Simulation summary

r²SCAN run on MoRu6Al5 [Cmmm, orthorhombic], 99Ru Mössbauer effect finished: average Mössbauer isomer shift (IS) referenced to ruthenium metal = -0.34 mm/s
r²SCAN run on Ru3Pt5 [P4/mmm, tetragonal], 99Ru Mössbauer effect finished: average Mössbauer isomer shift (IS) referenced to ruthenium metal = -0.27 mm/s